Simulation summary

crystal & symmetry & system & theory & remark & result \\
\hline
MnCo2Sn4 & R-3m & - & PBEsol+DMFT & - & Sommerfeld coefficient 15.183 mJ/(mol K²) \\
VSnS2Se2 & P2/m & freestanding sheet, N = 2 layers & PBEsol+DMFT & doubtful: the cells may differ in a second way, such as a distortion that only some of them made, so their differences needn't come from the stated change & Sommerfeld coefficient 13.014 mJ/(mol K²) \\
HgZrS2 & P2/m & - & r²SCAN+rVV10 & - & energy above the ground-state hull 46 meV per atom; E_coh 4.52 eV per atom; density of states at the Fermi energy 0.22 per eV per atom; unrenormalized Sommerfeld coefficient γ0 2.04 mJ/(mol K²); density ρ 5.90 g/cm³; ΔEf with SOC -1.284 eV per atom \\
Mo3Re2C & P4132 & - & r²SCAN & - & energy above the ground-state hull 82 meV per atom; E_coh 6.59 eV per atom; density of states at the Fermi energy 0.80 per eV per atom; unrenormalized Sommerfeld coefficient γ0 11.28 mJ/(mol K²); density ρ 13.59 g/cm³; ΔEf with SOC 0.008 eV per atom \\
Au2Ni2SnSb & I4mm & - & PBEsol+DMFT & - & Sommerfeld coefficient 11.544 mJ/(mol K²) \\
AgCr2S4 & Fd-3m & - & r²SCAN & - & energy above the ground-state hull 5 meV per atom; E_coh 3.89 eV per atom; density of states at the Fermi energy 0.37 per eV per atom; unrenormalized Sommerfeld coefficient γ0 6.16 mJ/(mol K²); density ρ 4.33 g/cm³ \\
Ir4Co5 & - & (110) film, about 11 Å thick ({100} on the underlying cubic axes), with Ru for the outermost Co & PBEsol+DMFT & - & Sommerfeld coefficient 52.038 mJ/(mol K²) \\
WMoSe3S & P-6m2 & - & r²SCAN+rVV10 & - & phonon entropy at 50 K 12.6 J/(mol K); phonon entropy at 100 K 46.2 J/(mol K); phonon entropy at 200 K 114.0 J/(mol K); phonon entropy at 298 K 165.0 J/(mol K); phonon entropy at 600 K 264.0 J/(mol K); phonon entropy at 1000 K 339.0 J/(mol K) \\
AgCuHgSiSe4 & I-4 & - & r²SCAN & - & phonon entropy at 50 K 67.2 J/(mol K); phonon entropy at 100 K 144.8 J/(mol K); phonon entropy at 200 K 255.2 J/(mol K); phonon entropy at 298 K 328.0 J/(mol K); phonon entropy at 600 K 462.4 J/(mol K); phonon entropy at 1000 K 564.0 J/(mol K) \\
MgZr3C2 & P63/mmc & element: Zr & r²SCAN, harmonic, at constant volume & - & molar heat capacity at constant volume at 298 K (harmonic, r²SCAN) 121.8 J/(mol K) \\
PdAgZn2 & P2/m & - & r²SCAN & - & energy above the ground-state hull 36 meV per atom; E_coh 2.78 eV per atom; density of states at the Fermi energy 0.29 per eV per atom; unrenormalized Sommerfeld coefficient γ0 2.72 mJ/(mol K²); density ρ 9.73 g/cm³ \\
AgPt2CoAl4 & Cmmm & - & PBEsol+DMFT & - & Sommerfeld coefficient 9.448 mJ/(mol K²) \\
Co2Ni2GeSi & P4mm & - & PBEsol+DMFT & - & Sommerfeld coefficient 24.192 mJ/(mol K²) \\
PtAl4 & I4/mmm & - & r²SCAN & - & S_298.15 142.30 J/(mol K) \\
TaCoNi2 & Pmmn & - & r²SCAN & - & energy above the ground-state hull 4 meV per atom; E_coh 5.76 eV per atom; density of states at the Fermi energy 0.39 per eV per atom; unrenormalized Sommerfeld coefficient γ0 3.72 mJ/(mol K²); density ρ 12.29 g/cm³; ΔEf with SOC -0.268 eV per atom \\
Rh3NiAl2 & P4/mmm & - & PBEsol+DMFT & - & Sommerfeld coefficient 35.904 mJ/(mol K²) \\
SrCa2GeO & P4/mmm & - & r²SCAN & - & energy above the ground-state hull 63 meV per atom; E_coh 4.20 eV per atom; density of states at the Fermi energy 0.005 per eV per atom; unrenormalized Sommerfeld coefficient γ0 0.060 mJ/(mol K²); density ρ 3.79 g/cm³ \\
Ba2NiSi3 & Fmmm & - & r²SCAN & - & energy above the ground-state hull 71 meV per atom; E_coh 4.27 eV per atom; density of states at the Fermi energy 0.70 per eV per atom; unrenormalized Sommerfeld coefficient γ0 9.90 mJ/(mol K²); density ρ 4.68 g/cm³ \\
TaMnP & P-62m & - & r²SCAN & - & energy above the ground-state hull 32 meV per atom; E_coh 5.60 eV per atom; density of states at the Fermi energy 0.42 per eV per atom; unrenormalized Sommerfeld coefficient γ0 2.97 mJ/(mol K²); density ρ 11.1 g/cm³; ΔEf with SOC -0.745 eV per atom \\
non-crystalline HfO2-Nb2O5 (molar ratio 79.5:20.5) & - & - & r²SCAN+rVV10 & a learned potential made the glass & vibrational contribution to the entropy at 300 K 2.41 k_B per atom; zero point energy EZP 69.3 meV per atom \\
Mn4GaAl & - & (100) film, about 8 Å thick ({110} on the underlying tetragonal axes) & PBEsol+DMFT & - & Sommerfeld coefficient 13.812 mJ/(mol K²) \\
Mo2Ir3Co3 & Pm & +1% axial strain in the [100] direction & PBEsol+DMFT & - & Sommerfeld coefficient 29.856 mJ/(mol K²) \\
CaLaPdCu & F-43m & - & r²SCAN & - & minimum optical phonon frequency ω_min at the Γ point (imaginary modes negative) 55.76 cm⁻¹; mean linear thermal expansivity at 300 K 15.56 ×10⁻⁶ K⁻¹; Grüneisen coefficient at a temperature of 300 K 1.573; heat capacity Cp at 300 K 101.44 J/(mol K); S_298.15 187.72 J/(mol K) \\
BaAu2Si2 & I4/mmm & - & r²SCAN & - & energy above the ground-state hull 59 meV per atom; E_coh 4.11 eV per atom; density of states at the Fermi energy 0.36 per eV per atom; unrenormalized Sommerfeld coefficient γ0 4.25 mJ/(mol K²); density ρ 9.16 g/cm³; ΔEf with SOC -0.482 eV per atom \\